DFT results

Q: What does r2SCAN give for AlNi₁₅Sb₄ in No. 123?
A: The Ni 3d projected DOS at the Fermi level (states/eV per Ni atom) is 0.69, the Al 3p projected DOS at the Fermi level (states/eV per Al atom) is 0.10, the Sb 5s projected DOS at the Fermi level (states/eV per Sb atom) is 0.019 and the Sb 5p projected DOS at the Fermi level (states/eV per Sb atom) is 0.46.

Task: estimate the r2SCAN result for Fe₆SrGe₆ in No. 191.
Answer: Sr 4d projected DOS at the Fermi level (states/eV per Sr atom) 0.18, Fe 3d projected DOS at the Fermi level (states/eV per Fe atom) 0.37, Ge 4s projected DOS at the Fermi level (states/eV per Ge atom) 0.022 and Ge 4p projected DOS at the Fermi level (states/eV per Ge atom) 0.11

Task: estimate the r2SCAN result for Cu₄HfSi₂ in No. 136.
Answer: Hf 5d projected DOS at the Fermi level (states/eV per Hf atom) 0.89, Cu 3d projected DOS at the Fermi level (states/eV per Cu atom) 0.11 and Si 3p projected DOS at the Fermi level (states/eV per Si atom) 0.27

Task: estimate the r2SCAN result for Zr₅Hf in No. 191.
Answer: Hf 5d projected DOS at the Fermi level (states/eV per Hf atom) 0.61 and Zr 4d projected DOS at the Fermi level (states/eV per Zr atom) 0.66

Task: estimate the r2SCAN result for Be₂₆ULa in No. 209.
Answer: La 5d projected DOS at the Fermi level (states/eV per La atom) 0.52, La 4f projected DOS at the Fermi level (states/eV per La atom) 0.040, U 6d projected DOS at the Fermi level (states/eV per U atom) 0.48 and U 5f projected DOS at the Fermi level (states/eV per U atom) 1.04

Q: What does r2SCAN give for CuPd₅Ca₆ in No. 71?
A: The Ca 3d projected DOS at the Fermi level (states/eV per Ca atom) is 0.22, the Pd 4d projected DOS at the Fermi level (states/eV per Pd atom) is 0.090 and the Cu 3d projected DOS at the Fermi level (states/eV per Cu atom) is 0.038.

Q: What does r2SCAN give for Rh₇La₂P₄ in No. 31?
A: The La 5d projected DOS at the Fermi level (states/eV per La atom) is 0.37, the La 4f projected DOS at the Fermi level (states/eV per La atom) is 0.064, the Rh 4d projected DOS at the Fermi level (states/eV per Rh atom) is 0.51 and the P 3p projected DOS at the Fermi level (states/eV per P atom) is 0.26.

Task: estimate the r2SCAN result for NdCoSi2 in Cmcm.
Answer: Nd 5d projected DOS at the Fermi level (states/eV per Nd atom) 0.50, Co 3d projected DOS at the Fermi level (states/eV per Co atom) 0.78 and Si 3p projected DOS at the Fermi level (states/eV per Si atom) 0.21

Q: What does r2SCAN give for Ga₅Co₆Mg in No. 71?
A: The Co 3d projected DOS at the Fermi level (states/eV per Co atom) is 0.37, the Ga 4s projected DOS at the Fermi level (states/eV per Ga atom) is 0.008 and the Ga 4p projected DOS at the Fermi level (states/eV per Ga atom) is 0.092.

Q: What does r2SCAN give for Cu₂Si in No. 12?
A: The Cu 3d projected DOS at the Fermi level (states/eV per Cu atom) is 0.10 and the Si 3p projected DOS at the Fermi level (states/eV per Si atom) is 0.37.

Q: What does r2SCAN give for In₂PdRh in No. 123?
A: The Rh 4d projected DOS at the Fermi level (states/eV per Rh atom) is 0.89, the Pd 4d projected DOS at the Fermi level (states/eV per Pd atom) is 0.25, the In 5s projected DOS at the Fermi level (states/eV per In atom) is 0.047 and the In 5p projected DOS at the Fermi level (states/eV per In atom) is 0.29.

Q: What does r2SCAN give for Rh₂YB₂C in No. 139?
A: The Y 4d projected DOS at the Fermi level (states/eV per Y atom) is 0.24, the Rh 4d projected DOS at the Fermi level (states/eV per Rh atom) is 0.53, the B 2p projected DOS at the Fermi level (states/eV per B atom) is 0.14 and the C 2p projected DOS at the Fermi level (states/eV per C atom) is 0.28.

Task: estimate the r2SCAN result for HfRhSr₂O₆ in No. 12.
Answer: Sr 4d projected DOS at the Fermi level (states/eV per Sr atom) 0.048, Rh 4d projected DOS at the Fermi level (states/eV per Rh atom) 2.08, Hf 5d projected DOS at the Fermi level (states/eV per Hf atom) 0.026 and O 2p projected DOS at the Fermi level (states/eV per O atom) 0.26

Q: What does r2SCAN give for SnAu₂Ba₂P in No. 187?
A: The Ba 5d projected DOS at the Fermi level (states/eV per Ba atom) is 0.37, the Au 5d projected DOS at the Fermi level (states/eV per Au atom) is 0.13, the Sn 5s projected DOS at the Fermi level (states/eV per Sn atom) is 0.025, the Sn 5p projected DOS at the Fermi level (states/eV per Sn atom) is 1.63 and the P 3p projected DOS at the Fermi level (states/eV per P atom) is 0.080.

Q: What does r2SCAN give for PtPdNi₂Te₆ in No. 146?
A: The Ni 3d projected DOS at the Fermi level (states/eV per Ni atom) is 0.47, the Pd 4d projected DOS at the Fermi level (states/eV per Pd atom) is 0.31, the Pt 5d projected DOS at the Fermi level (states/eV per Pt atom) is 0.23, the Te 5s projected DOS at the Fermi level (states/eV per Te atom) is 0.029 and the Te 5p projected DOS at the Fermi level (states/eV per Te atom) is 0.41.

Q: What does r2SCAN give for Y2Co17C in C2/m?
A: The Y 4d projected DOS at the Fermi level (states/eV per Y atom) is 0.43, the Co 3d projected DOS at the Fermi level (states/eV per Co atom) is 0.75 and the C 2p projected DOS at the Fermi level (states/eV per C atom) is 0.33.

Task: estimate the r2SCAN result for Ca₃Sr₂Ge₄ in No. 14.
Answer: Sr 4d projected DOS at the Fermi level (states/eV per Sr atom) 0.62, Ca 3d projected DOS at the Fermi level (states/eV per Ca atom) 0.52, Ge 4s projected DOS at the Fermi level (states/eV per Ge atom) 0.006 and Ge 4p projected DOS at the Fermi level (states/eV per Ge atom) 1.06

Q: What does r2SCAN give for Mo₈W₂Nb in No. 12?
A: The Nb 4d projected DOS at the Fermi level (states/eV per Nb atom) is 0.35, the W 5d projected DOS at the Fermi level (states/eV per W atom) is 0.34 and the Mo 4d projected DOS at the Fermi level (states/eV per Mo atom) is 0.41.

Q: What does r2SCAN give for Ga₃PtSr₂ in No. 194?
A: The Sr 4d projected DOS at the Fermi level (states/eV per Sr atom) is 0.29, the Pt 5d projected DOS at the Fermi level (states/eV per Pt atom) is 0.23, the Ga 4s projected DOS at the Fermi level (states/eV per Ga atom) is 0.046 and the Ga 4p projected DOS at the Fermi level (states/eV per Ga atom) is 0.27.

Q: What does r2SCAN give for In₂MgBa in No. 166?
A: The Ba 5d projected DOS at the Fermi level (states/eV per Ba atom) is 0.90, the In 5s projected DOS at the Fermi level (states/eV per In atom) is 0.029 and the In 5p projected DOS at the Fermi level (states/eV per In atom) is 0.45.

Q: What does r2SCAN give for Ag₄CaP₂ in No. 166?
A: The Ca 3d projected DOS at the Fermi level (states/eV per Ca atom) is 0.096, the Ag 4d projected DOS at the Fermi level (states/eV per Ag atom) is 0.015 and the P 3p projected DOS at the Fermi level (states/eV per P atom) is 0.11.

Q: What does r2SCAN give for In₂AuLa in No. 139?
A: The La 5d projected DOS at the Fermi level (states/eV per La atom) is 0.57, the La 4f projected DOS at the Fermi level (states/eV per La atom) is 0.11, the Au 5d projected DOS at the Fermi level (states/eV per Au atom) is 0.070, the In 5s projected DOS at the Fermi level (states/eV per In atom) is 0.085 and the In 5p projected DOS at the Fermi level (states/eV per In atom) is 0.42.

Q: What does r2SCAN give for AuPd₃Mg in No. 15?
A: The Pd 4d projected DOS at the Fermi level (states/eV per Pd atom) is 0.33 and the Au 5d projected DOS at the Fermi level (states/eV per Au atom) is 0.12.

Task: estimate the r2SCAN result for Tl₃Lu₅ in No. 193.
Answer: Lu 5d projected DOS at the Fermi level (states/eV per Lu atom) 1.09, Lu 4f projected DOS at the Fermi level (states/eV per Lu atom) 0.003, Tl 6s projected DOS at the Fermi level (states/eV per Tl atom) 0.017 and Tl 6p projected DOS at the Fermi level (states/eV per Tl atom) 0.68

Q: What does r2SCAN give for SrRh4Si3 in P4/mmm?
A: The Sr 4d projected DOS at the Fermi level (states/eV per Sr atom) is 0.28, the Rh 4d projected DOS at the Fermi level (states/eV per Rh atom) is 0.31 and the Si 3p projected DOS at the Fermi level (states/eV per Si atom) is 0.24.

Task: estimate the r2SCAN result for Ga₅PdSr₂ in No. 63.
Answer: Sr 4d projected DOS at the Fermi level (states/eV per Sr atom) 0.22, Pd 4d projected DOS at the Fermi level (states/eV per Pd atom) 0.12, Ga 4s projected DOS at the Fermi level (states/eV per Ga atom) 0.029 and Ga 4p projected DOS at the Fermi level (states/eV per Ga atom) 0.23

Task: estimate the r2SCAN result for Pt₃Rh₃V₂ in No. 47.
Answer: V 3d projected DOS at the Fermi level (states/eV per V atom) 1.39, Rh 4d projected DOS at the Fermi level (states/eV per Rh atom) 0.92 and Pt 5d projected DOS at the Fermi level (states/eV per Pt atom) 0.62

Q: What does r2SCAN give for La5Ag4In in P4/mmm?
A: The La 5d projected DOS at the Fermi level (states/eV per La atom) is 1.04, the La 4f projected DOS at the Fermi level (states/eV per La atom) is 0.10, the Ag 4d projected DOS at the Fermi level (states/eV per Ag atom) is 0.061, the In 5s projected DOS at the Fermi level (states/eV per In atom) is 0.045 and the In 5p projected DOS at the Fermi level (states/eV per In atom) is 0.26.

Q: What does r2SCAN give for Pt₃Ge₄ in No. 12?
A: The Pt 5d projected DOS at the Fermi level (states/eV per Pt atom) is 0.18, the Ge 4s projected DOS at the Fermi level (states/eV per Ge atom) is 0.041 and the Ge 4p projected DOS at the Fermi level (states/eV per Ge atom) is 0.30.

Q: What does r2SCAN give for Bi₄Ba₃O₁₂ in No. 229?
A: The Ba 5d projected DOS at the Fermi level (states/eV per Ba atom) is 0.002, the Bi 6s projected DOS at the Fermi level (states/eV per Bi atom) is 0.11, the Bi 6p projected DOS at the Fermi level (states/eV per Bi atom) is 0.031 and the O 2p projected DOS at the Fermi level (states/eV per O atom) is 0.073.

Task: estimate the r2SCAN result for U₃NaK₄O₁₂ in No. 229.
Answer: U 6d projected DOS at the Fermi level (states/eV per U atom) 0.012, U 5f projected DOS at the Fermi level (states/eV per U atom) 0.53 and O 2p projected DOS at the Fermi level (states/eV per O atom) 0.65

Q: What does r2SCAN give for Au₃PtBa₈ in No. 21?
A: The Ba 5d projected DOS at the Fermi level (states/eV per Ba atom) is 0.72, the Pt 5d projected DOS at the Fermi level (states/eV per Pt atom) is 0.043 and the Au 5d projected DOS at the Fermi level (states/eV per Au atom) is 0.019.